## Hf2VMo2 [R-3m], +3.6% uniaxial strain along [11-20], other dimensions held
PET-OMAD-S (machine-learned potential) results
lowest q = 0 optical phonon frequency ν_opt (minus sign if imaginary): 118.7 cm-1

## CdHg4S3Te2 [R3m]
N12 results
lowest q = 0 optical phonon frequency ν_opt (minus sign if imaginary): 13.72 cm-1

## Ta2HfW3 [Cmmm]
GGA-PBEsol results
lowest q = 0 optical phonon frequency ν_opt (minus sign if imaginary): 50.01 cm-1
electron-phonon coupling parameter: 0.849
conduction-electron mean free path at 300 K: 5.830 nm

## Nb2Mo4IrPt [Pmmm]
GGA-PBEsol results
lowest q = 0 optical phonon frequency ν_opt (minus sign if imaginary): 63.94 cm-1

## diindium pentatelluride [I4/m]
GGA-PBEsol results
lowest q = 0 optical phonon frequency ν_opt (minus sign if imaginary): 39.38 cm-1

## Sc2In2GaN5 [R3m]
r²SCAN results
lowest q = 0 optical phonon frequency ν_opt (minus sign if imaginary): 78.13 cm-1
κ_lat ⊥ c at 300 K: 5.503 W/(m·K)

## Mg5ZnS2Te4 [P3m1]
SOGGA results
lowest q = 0 optical phonon frequency ν_opt (minus sign if imaginary): 21.50 cm-1
orientationally averaged electronic relative permittivity εr,∞: 5.771
orientationally averaged refractive index in the long-wavelength limit: 2.402

## B5P3AsSb [R3m]
r²SCAN results
lowest q = 0 optical phonon frequency ν_opt (minus sign if imaginary): 95.12 cm-1